Compound & Space group & Theory & Result \\
\hline
W4NS & I-4m2 & DFT-PBE & cell volume 167.8 Å³; number of formula units Z 2 \\
Pd6In2B & P4/mmm & DFT-r2SCAN & cell volume (9 atoms) 137.5 Å³ \\
RbSnBr$_{2}$I & P4/mmm & PBE+SOC & cell volume (Z = 1) 216.2 Å³; volume per atom 43.24 Å³ \\
Sc$_{2}$MoAlGa$_{2}$ & C2/m & DFT-HSE06 & cell volume (12 atoms) 212.0 Å³ \\
Cu4Mg2V6O21 & P1 & r2SCAN+U & cell volume (Z = 2) 881.8 Å³ \\
TaNiGe & Pnma & SevenNet-0 (machine-learned potential) & cell volume (Z = 4) 172.7 Å³ \\
calcium silicon nitride (CaSiN$_{2}$) & Pbca & r2SCAN+rVV10 & cell volume 766.1 Å³; number of atoms in the cell 64 \\
Y$_{3}$AlN & Pm$\bar{3}$m & DFT-r2SCAN & cell volume 108.5 Å³; number of formula units Z 1 \\
PdPtSi$_{2}$ & Pmc2$_{1}$ & DFT-r2SCAN & cell volume 119.4 Å³; number of formula units Z 2; volume per atom 14.93 Å³ \\
WMoGe4 & Cmmm & PET-OMAD-S (machine-learned potential) & cell volume 178.2 Å³; number of atoms in the cell 12 \\
Ag4Al5 & P-1 & EAM (force field) & cell volume (Z = 1) 150.3 Å³ \\
LaIn$_{4}$AgS$_{8}$ & R3m & DFT-HSE06 & cell volume (hexagonal axes, 42 atoms) 1023 Å³ \\
pyrite-type MgTe2 & Pa-3 & DFT-PBE & cell volume (12 atoms) 359.2 Å³; volume per atom 29.93 Å³ \\
tin diselenide (SnSe$_{2}$) & R$\bar{3}$m & vdW-DF3-opt1 & cell volume (hexagonal axes) 238.1 Å³; number of formula units Z 3 \\
SrCaAgBi & F-43m & r2SCAN+rVV10 & cell volume 472.5 Å³; number of atoms in the cell 16 \\
Sc4ZrN5 & I4/mmm & DFT-PBEsol & cell volume (20 atoms) 225.2 Å³ \\
Cd$_{3}$SeTe$_{2}$ & P3m1 & DFT-PBEsol & cell volume (Z = 1) 193.0 Å³ \\
BiNiSe & F$\bar{4}$3m & r2SCAN+rVV10 & cell volume (12 atoms) 251.6 Å³ \\
Ga$_{3}$Al$_{3}$N$_{4}$Sb$_{2}$ & P3m1 & MACE-MPA-0 (machine-learned potential) & cell volume 195.8 Å³; number of atoms in the cell 12 \\
Pd$_{2}$AuSn & Fm$\bar{3}$m & DFT-r2SCAN & cell volume (16 atoms) 269.1 Å³ \\
TaBeB & P6$_{3}$/mmc & DFT-PBE & cell volume (6 atoms) 59.82 Å³; volume per atom 9.970 Å³ \\
KAmHP$_{3}$O$_{10}$ & P$\bar{1}$ & DFT-r2SCAN & cell volume 431.7 Å³; number of formula units Z 2 \\
PdNi$_{3}$F$_{8}$ & R$\bar{3}$ & PBE+U & cell volume (hexagonal axes, 36 atoms) 400.7 Å³ \\
Co$_{3}$Ni$_{2}$Si$_{10}$ & C2/m & MACE-MPA-0 (machine-learned potential) & cell volume (Z = 2) 393.1 Å³; volume per atom 13.10 Å³ \\